Simulation summary

With DFT (r2SCAN), we obtain for NaAuCdSiS2Se2 [P1] a V/N of 24.5 A^3/atom.

With DFT (r2SCAN), we obtain for ZnTa2N4 [Fd-3m] a calculated density of 9.66 g cm⁻³ and a cohesive energy (E$_{coh}$) of 6.21 eV/atom.

With DFT (r2SCAN), we obtain for Al2 La6 Ni1 [P$\bar{6}$2m, no. 189] a small-sphere absorption in water over the 400–700 nm range of 17 μm²/μm³ and a small-sphere absorption in water over the 700–1350 nm range of 3.8 μm²/μm³.

Calculations on the Pd 3d5/2 core level of delafossite CoPdO$_{2}$ with r²SCAN+U yield a binding energy E$_{B}$ (E$_{F}$ = 0) of 336.13 eV.

Calculations on a film of crystalline CrTi on amorphous ZrO$_{2}$ with DFT (r2SCAN) (remark: a learned potential made the glass) yield a vacuum work function of the electrode cleaved from the insulator of 4.135 eV and an unrelaxed W$_{sep}$ of 4.277 J/m2.

With hybrid DFT (HSE06), we obtain for I6 Rb2 Sn1 V1 [Fm$\bar{3}$m, no. 225] a computed bandgap of 2.99 eV.

With r²SCAN+rVV10, we obtain for Sr4Se3 [R-3m] an E$_{exf}$ of 71.3 meV/Å^2, an exfoliation energy of 170 meV per atom, a single-layer electronic density of states at the Fermi energy of 0.50 per eV per atom, a single-layer work function Φ of 3.57 eV and a single-layer thickness (outermost atoms, center to center) of 11.02 Å.

Calculations on CuMn2GeS4 [I-42m] with DFT (r2SCAN) yield an ω$_{p}$ of 0.46 eV, a v$_{F}$,rms of 2.08 ×10⁵ m/s, a ρ$_{0λ}$ product of 559 ×10⁻¹⁶ Ω m², a minimum plasma frequency of 0.43 eV, a maximum plasma frequency of 0.47 eV and a best-axis ρλ of 557 ×10⁻¹⁶ Ω m².

With DFT (r2SCAN), we obtain for a neutral Cu vacancy in wurtzite-stannite Cu2HgGeS4 [Pmn21] (Cu-rich) a formation energy before geometry optimization of 0.72 eV.

With HISS, we obtain for the (10-10) surface of NbCoP [P-62m] (20.8 Å film) a DOS near E$_{F}$ (about ±0.2 eV) of 0.489 states/eV per atom.

Calculations on KPr(SO4)2 [P-1] with DFT (r2SCAN) yield a ΔH$_{f}$ of -2.26 eV/atom.

With hybrid DFT (HSE06), we obtain for La2 Ni1 O6 Zn1 [C2/m, no. 12] (remark: doubtful: it includes the strain energy of another functional's geometry) a ΔH$_{f}$ of -2.35 eV/atom.

Calculations on Ag1 Ga1 P4 Sn2 [I$\bar{4}$, no. 82] with hybrid DFT (HSE06) yield a computed lowest direct bandgap of 0.85 eV and a computed band gap including spin-orbit coupling of 0.83 eV.

With r²SCAN+U, we obtain for olivine LiFeAsO4 [Pnma] a square root of the a-axis mean-square displacement of As at 298 K of 0.072 Å, a root-mean-square displacement of arsenic atoms along b at 298 K of 0.074 Å, a √⟨u_c²⟩ of As at 298 K of 0.066 Å, a square root of the a-axis mean-square displacement of O at 298 K of 0.100 Å, a root-mean-square displacement of oxygen atoms along b at 298 K of 0.098 Å and a √⟨u_c²⟩ of O at 298 K of 0.085 Å.

With DFT (r2SCAN), we obtain for Ge3 Sb1 Sc8 Te4 [R$\bar{3}$m, no. 166] a bulk modulus B of 71 GPa.

With DFT-PBEsol, we obtain for BaCl4 [P-1] (remark: doubtful) an effective mass of electrons of 1.27 m₀.